Computed values

compound, space group, theory, result
CSi9, Imm2, PET-OMAD-S (machine-learned potential), cell volume V 352.9 Å³; number of formula units Z 2
AgLaPdSn2, I-4m2, r2SCAN, cell volume V (Z = 2) 238.1 Å³; volume per atom 23.81 Å³
CuAl2, P4/mmm, WC, cell volume V (3 atoms) 47.90 Å³
Ba2O6ScTa, P4/mmm, r²SCAN+D3(BJ)-ATM, cell volume V 139.3 Å³; number of formula units Z 1
LaSb3Se6, P2_1/m, r²SCAN+rVV10, cell volume V (Z = 2) 576.0 Å³
WAlAs, I4mm, PBEsol, cell volume V 89.28 Å³; number of formula units Z 2; volume per atom 14.88 Å³
Hg2Mo2O7, P-1, r2SCAN, cell volume V 332.4 Å³; number of formula units Z 2
Ir2Ni2Rh3, P-1, PBEsol, cell volume V (Z = 1) 90.02 Å³
GaAl2As3, Imm2, PBE+D4, cell volume V (Z = 2) 275.2 Å³; volume per atom 22.93 Å³
InTeS, P21/c, r²SCAN+rVV10, cell volume V 336.7 Å³; number of formula units Z 4; volume per atom 28.06 Å³
Al4GaRhSc, P4/mmm, HSE06, cell volume V (7 atoms) 117.3 Å³; volume per atom 16.75 Å³
AlGa2N4Sc, I-4, SevenNet-l3i5 (machine-learned potential), cell volume V (16 atoms) 194.7 Å³; volume per atom 12.17 Å³
inverse perovskite InLa3N, -, r2SCAN, cell volume V (Z = 1) 135.6 Å³
rock-salt strontium monoselenide, Fm-3m, r2SCAN, cell volume V (8 atoms) 247.6 Å³
AuTa5, C2/m, PET-OMat-S (machine-learned potential), cell volume V (12 atoms) 217.5 Å³
AsOs2SbTe2, P2_1, r2SCAN, cell volume V (12 atoms) 256.6 Å³
Mg6ZnO7, R-3m, WC, "cell volume V (hexagonal axes, Z = 3) 401.0 Å³; volume per atom 9.548 Å³"
LaH3, Fm-3m, r²SCAN+rVV10, cell volume V 171.4 Å³; number of atoms in the cell 16
SSe3Ta2, R3m, PBE+D3(BJ), "cell volume V (hexagonal axes, 36 atoms) 740.8 Å³"
ThS, Fm-3m, r2SCAN, cell volume V 187.4 Å³; number of formula units Z 4; volume per atom 23.43 Å³
Hg2La, P6/mmm, r²SCAN+D4, cell volume V 78.39 Å³; number of atoms in the cell 3
RbPb26Se26F, R3m, HSEsol, cell volume V (hexagonal axes) 4594 Å³; number of atoms in the cell 162
BC16Ga15V48, Fmm2, r2SCAN, cell volume V 3795 Å³; number of formula units Z 4
Cu2FeS6, Pnnm, PBE, cell volume V 283.7 Å³; number of atoms in the cell 18